Computed values

We ran r²SCAN on rhombohedral Mg₃MoO₆ [R3] and found that its rms displacement at 298 K (Mg, c) is 0.079 Å, its rms displacement at 298 K (Mg, perpendicular to c) is 0.073 Å, its rms displacement at 298 K (Mo, c) is 0.057 Å, its rms displacement at 298 K (Mo, perpendicular to c) is 0.059 Å, its rms displacement at 298 K (O, c) is 0.076 Å and its rms displacement at 298 K (O, perpendicular to c) is 0.073 Å.
We ran r²SCAN on monoclinic BaB₂S₄ [Cc] and found that its rms displacement at 298 K (Ba, a) is 0.147 Å, its rms displacement at 298 K (Ba, b) is 0.132 Å, its rms displacement at 298 K (Ba, c) is 0.118 Å, its rms displacement at 298 K (B, a) is 0.120 Å, its rms displacement at 298 K (B, b) is 0.111 Å and its rms displacement at 298 K (B, c) is 0.095 Å.
When Y2AlSi2 [Immm] is calculated with r²SCAN, the rms displacement at 298 K (Si, a) is 0.074 Å, the rms displacement at 298 K (Si, b) is 0.074 Å and the rms displacement at 298 K (Si, c) is 0.077 Å.
When orthorhombic ordered Sr₀.₇₅Ca₀.₂₅Te [Cmmm] is calculated with r2SCAN+rVV10, the rms displacement at 298 K (Sr, a) is 0.107 Å, the rms displacement at 298 K (Sr, b) is 0.108 Å, the rms displacement at 298 K (Sr, c) is 0.106 Å, the rms displacement at 298 K (Ca, a) is 0.114 Å, the rms displacement at 298 K (Ca, b) is 0.115 Å and the rms displacement at 298 K (Ca, c) is 0.115 Å.
We ran r2SCAN+rVV10 on CuSe2Br [P21/c] and found that its rms displacement at 298 K (Br, a) is 0.133 Å, its rms displacement at 298 K (Br, b) is 0.168 Å and its rms displacement at 298 K (Br, c) is 0.140 Å.
When CuMnTeO6 [P42nm] is calculated with r2SCAN+U, the rms displacement at 298 K (Cu, c) is 0.056 Å, the rms displacement at 298 K (Cu, perpendicular to c) is 0.067 Å, the rms displacement at 298 K (Mn, c) is 0.054 Å, the rms displacement at 298 K (Mn, perpendicular to c) is 0.060 Å, the rms displacement at 298 K (Te, c) is 0.050 Å and the rms displacement at 298 K (Te, perpendicular to c) is 0.055 Å.
We ran r2SCAN+rVV10 on orthorhombic AgInTeSe [I2₁2₁2₁] and found that its rms displacement at 298 K (Ag, a) is 0.218 Å, its rms displacement at 298 K (Ag, b) is 0.198 Å, its rms displacement at 298 K (Ag, c) is 0.198 Å, its rms displacement at 298 K (In, a) is 0.140 Å, its rms displacement at 298 K (In, b) is 0.144 Å and its rms displacement at 298 K (In, c) is 0.136 Å.
We ran r²SCAN on Y3CuSnS7 [P63] and found that its rms displacement at 298 K (S, c) is 0.103 Å and its rms displacement at 298 K (S, perpendicular to c) is 0.094 Å.
We ran r2SCAN+rVV10 on Ga4GeSb2Se [I-42m] and found that its rms displacement at 298 K (Ga, c) is 0.107 Å, its rms displacement at 298 K (Ga, perpendicular to c) is 0.108 Å, its rms displacement at 298 K (Ge, c) is 0.101 Å, its rms displacement at 298 K (Ge, perpendicular to c) is 0.101 Å, its rms displacement at 298 K (Sb, c) is 0.096 Å and its rms displacement at 298 K (Sb, perpendicular to c) is 0.099 Å.
We ran r²SCAN on hexagonal Ca₅V₃O₁₃ [P6₃/m] and found that its rms displacement at 298 K (Ca, c) is 0.083 Å, its rms displacement at 298 K (Ca, perpendicular to c) is 0.109 Å, its rms displacement at 298 K (V, c) is 0.081 Å, its rms displacement at 298 K (V, perpendicular to c) is 0.085 Å, its rms displacement at 298 K (O, c) is 0.117 Å and its rms displacement at 298 K (O, perpendicular to c) is 0.125 Å.
When orthorhombic Y₃MnO₆ [Cmc2₁] is calculated with r2SCAN+U, the rms displacement at 298 K (O, a) is 0.089 Å, the rms displacement at 298 K (O, b) is 0.078 Å and the rms displacement at 298 K (O, c) is 0.076 Å.
We ran r²SCAN on hexagonal Nb₃AsTe₃ [P6₃/m] and found that its rms displacement at 298 K (Nb, c) is 0.073 Å, its rms displacement at 298 K (Nb, perpendicular to c) is 0.072 Å, its rms displacement at 298 K (As, c) is 0.060 Å, its rms displacement at 298 K (As, perpendicular to c) is 0.071 Å, its rms displacement at 298 K (Te, c) is 0.073 Å and its rms displacement at 298 K (Te, perpendicular to c) is 0.079 Å.
We ran r²SCAN on CuZnPtO4 [Imma] and found that its rms displacement at 298 K (Cu, a) is 0.074 Å, its rms displacement at 298 K (Cu, b) is 0.068 Å, its rms displacement at 298 K (Cu, c) is 0.080 Å, its rms displacement at 298 K (Zn, a) is 0.081 Å, its rms displacement at 298 K (Zn, b) is 0.074 Å and its rms displacement at 298 K (Zn, c) is 0.078 Å.
When tetragonal K₅CuPoO₂ [P4/mmm] is calculated with r2SCAN+rVV10, the rms displacement at 298 K (O, c) is 0.116 Å and the rms displacement at 298 K (O, perpendicular to c) is 0.137 Å.
We ran r²SCAN on tetragonal CeNi₂As₂ [P4/nmm] and found that its rms displacement at 298 K (Ce, c) is 0.079 Å, its rms displacement at 298 K (Ce, perpendicular to c) is 0.075 Å, its rms displacement at 298 K (Ni, c) is 0.082 Å, its rms displacement at 298 K (Ni, perpendicular to c) is 0.111 Å, its rms displacement at 298 K (As, c) is 0.077 Å and its rms displacement at 298 K (As, perpendicular to c) is 0.082 Å.
We ran r²SCAN on stannite copper cobalt tin selenide and found that its rms displacement at 298 K (Se, c) is 0.098 Å and its rms displacement at 298 K (Se, perpendicular to c) is 0.101 Å.
When olivine iron phosphate [Pnma] is calculated with r2SCAN+U, the rms displacement at 298 K (Fe, a) is 0.069 Å, the rms displacement at 298 K (Fe, b) is 0.072 Å, the rms displacement at 298 K (Fe, c) is 0.072 Å, the rms displacement at 298 K (P, a) is 0.061 Å, the rms displacement at 298 K (P, b) is 0.068 Å and the rms displacement at 298 K (P, c) is 0.070 Å.
When monoclinic Tl₂Sc₂TeS₆ [C2/m] is calculated with r2SCAN+rVV10, the rms displacement at 298 K (Tl, a) is 0.166 Å, the rms displacement at 298 K (Tl, b) is 0.166 Å, the rms displacement at 298 K (Tl, c) is 0.167 Å, the rms displacement at 298 K (Sc, a) is 0.092 Å, the rms displacement at 298 K (Sc, b) is 0.097 Å and the rms displacement at 298 K (Sc, c) is 0.127 Å.
We ran r2SCAN+rVV10 on monoclinic Ba₂ZnSi₂S₇ [C2/c] and found that its rms displacement at 298 K (Ba, a) is 0.116 Å, its rms displacement at 298 K (Ba, b) is 0.116 Å, its rms displacement at 298 K (Ba, c) is 0.114 Å, its rms displacement at 298 K (Zn, a) is 0.107 Å, its rms displacement at 298 K (Zn, b) is 0.111 Å and its rms displacement at 298 K (Zn, c) is 0.101 Å.
When Cs6K3GaSb4 [P63/mmc] is calculated with r2SCAN+rVV10, the rms displacement at 298 K (Sb, c) is 0.155 Å and the rms displacement at 298 K (Sb, perpendicular to c) is 0.137 Å.
We ran r²SCAN on monoclinic Tb₄N₂Se₃ [C2/m] and found that its rms displacement at 298 K (Se, a) is 0.085 Å, its rms displacement at 298 K (Se, b) is 0.077 Å and its rms displacement at 298 K (Se, c) is 0.088 Å.
We ran r²SCAN on hexagonal CrRhAs [P6̄2m] and found that its rms displacement at 298 K (Cr, c) is 0.077 Å, its rms displacement at 298 K (Cr, perpendicular to c) is 0.090 Å, its rms displacement at 298 K (Rh, c) is 0.086 Å, its rms displacement at 298 K (Rh, perpendicular to c) is 0.068 Å, its rms displacement at 298 K (As, c) is 0.077 Å and its rms displacement at 298 K (As, perpendicular to c) is 0.069 Å.
When LaFeAsO [P4/nmm] is calculated with r²SCAN, the rms displacement at 298 K (O, c) is 0.098 Å and the rms displacement at 298 K (O, perpendicular to c) is 0.077 Å.
When Sr5SeS4 [C2/m] is calculated with r2SCAN+rVV10, the rms displacement at 298 K (Sr, a) is 0.091 Å, the rms displacement at 298 K (Sr, b) is 0.090 Å, the rms displacement at 298 K (Sr, c) is 0.091 Å, the rms displacement at 298 K (Se, a) is 0.090 Å, the rms displacement at 298 K (Se, b) is 0.091 Å and the rms displacement at 298 K (Se, c) is 0.090 Å.